First-principles data

| formula | symmetry | system | theory | remark | result | experiment |
|---|---|---|---|---|---|---|
| Ag$_{3}$Al$_{2}$AuLa$_{2}$Mg$_{2}$ | C2 | - | HSE06 | - | energy of formation -0.39 eV per atom | - |
| IrPdPtRh | R3m | 193Ir Mössbauer spectrum | r2SCAN | - | isomer shift against Ir metal (Ir) 0.30 mm/s | - |
| PdIrTeO6 | P-31c | - | r2SCAN | - | sizes of spin moments (with spin-orbit coupling, Pd) 1.14 μB | - |
| InPd$_{3}$Sb$_{2}$ | Cmcm | - | r2SCAN | - | states at the Fermi level per eV per atom of its element (Pd 4d) 0.27; states at the Fermi level per eV per atom of its element (In 5s) 0.090; states at the Fermi level per eV per atom of its element (In 5p) 0.30; states at the Fermi level per eV per atom of its element (Sb 5s) 0.059; states at the Fermi level per eV per atom of its element (Sb 5p) 0.44 | - |
| Sc3RuC4 on InAs(001) | - | - | r2SCAN | - | interface energy -0.28 J/m² | - |
| half-Heusler zirconium nickel tin | F-43m | - | DD-r2SCANH with spin-orbit coupling | - | calculated band gap 0.75 eV | band gap 0.66 eV (half-Heusler, single crystal, ARPES) |
| CoBe3 | Immm | - | r2SCAN | - | volume 8.1 Å³ per atom | - |
| Se$_{6}$TeTi$_{2}$ | C2/m | - | r2SCAN+rVV10 | - | shear modulus 18.1 GPa; Young's modulus 45.9 GPa; Poisson ratio 0.27; density 5.21 g/cm³; hydrostatic bulk modulus 27.6 GPa; universal anisotropy index 6.5 | - |
| C13H12S2 | P21212 | - | r2SCAN+rVV10 | - | nearest neighbours (C–H) 1.08 Å; nearest neighbours (C–C) 1.39 Å; nearest neighbours (C–S) 1.76 Å | - |
| Ag$_{3}$BiInSn$_{3}$ | Pmm2 | at 4.5 GPa | MACE-MPA-0 (machine-learned potential) | - | volume 22.9 Å³ per atom | - |
| Rb3NaAuICl2 | Pm | - | r2SCAN | - | static permittivity 7.8 | - |
| La3Au2Ge4 | C2/m | - | r2SCAN | - | states at Fermi level with spin-orbit coupling 0.49 per eV per atom | - |
| AgHfS$_{4}$Sc | Imma | holes | HSE06 with spin–orbit coupling | - | highest power factor over relaxation time (300 K) 11 ×10¹⁰ W/(m K² s); highest power factor over relaxation time (600 K) 33 ×10¹⁰ W/(m K² s); highest power factor over relaxation time (900 K) 56 ×10¹⁰ W/(m K² s) | - |
| BaGeO$_{4}$Sr | P2$_{1}$2$_{1}$2$_{1}$ | - | r2SCAN | - | largest shear thickness coupling k2 0.1 %; largest clamped film e31f 0.15 C/m²; largest harvesting figure 0.15 GPa | - |
| HfTaCS | P-6m2 | - | r2SCAN+SOC | - | volume 14.1 Å³ per atom | - |
| K3Sm2HoO6 | C2/m | - | r2SCAN | - | electrons per atom (filled shells, K 3p) 6.0; band centre from the valence band top (filled shells, K 3p) -12.19 eV; electrons per atom (filled shells, Sm 5d) 1.3; band centre from the valence band top (filled shells, Sm 5d) -1.56 eV; electrons per atom (filled shells, Ho 5d) 1.2; band centre from the valence band top (filled shells, Ho 5d) -1.52 eV | - |
| AgCaSb | Pnma | $\mathrm{Te_{Sb}}$ | r2SCAN with HSE06 band edges | further charges may be stable | transition level above valence band (+1/0) 0.40 eV; transition level below conduction band (+1/0) 0.02 eV | - |
| Hf$_{2}$S$_{4}$Se$_{2}$Zr | Cm | - | SevenNet-0+D3(BJ) (machine-learned potential) | without LO-TO splitting | top optical phonon 317 cm⁻¹ | - |
| Cu$_{3}$RhSr$_{3}$ | C2/m | - | r2SCAN | - | states at the Fermi level per eV per atom of its element (Sr 4d) 0.37; states at the Fermi level per eV per atom of its element (Rh 4d) 0.40; states at the Fermi level per eV per atom of its element (Cu 3d) 0.075 | - |
| CaN$_{2}$Sn | R-3m | electrons | HSE06 with spin–orbit coupling | - | Seebeck coefficient at 900 K (doping 1e+18 per cm³) -435 μV/K; Seebeck coefficient at 900 K (doping 1e+19 per cm³) -242 μV/K; Seebeck coefficient at 900 K (doping 1e+20 per cm³) -89 μV/K | - |
| Hg$_{2}$O$_{5}$Te | Pna2$_{1}$ | wavelength: 248, thickness: 2000, diameter: 50, bias: 3, gap: HSE06, bands: semilocal, electron mobility: 100, permittivity: 15 | a photodiode's simulation (drift-diffusion from r2SCAN+rVV10 and HSE06, with an input set by hand) | with an input set by hand | quantum efficiency at 248 nm 100 % | - |
| CsTcO$_{4}$ (cesium pertechnetate) | Pnma | electrons | HSE06 with spin–orbit coupling | The electrons are so heavy that they may hop rather than move in bands, which the calculation assumes | Seebeck coefficient at 900 K (doping 1e+18 per cm³) -840 μV/K; Seebeck coefficient at 900 K (doping 1e+19 per cm³) -642 μV/K; Seebeck coefficient at 900 K (doping 1e+20 per cm³) -444 μV/K; Seebeck coefficient at 900 K (doping 1e+21 per cm³) -246 μV/K | - |
| NbFeSb(100)/Si(100) | - | - | r2SCAN+rVV10 | - | work of separation 2.57 J/m²; shortest distance across 2.15 Å; interface dipole -0.809 eV | - |
| c-boron nitride | - | - | r2SCAN shifted to the HSE06 gap | - | onset of direct absorption at 10 per μm 10.60 eV; direct absorption at 589 nm 0.00 per μm; efficiency of an ideal solar cell 0.5 μm thick by direct absorption 0.0 % | - |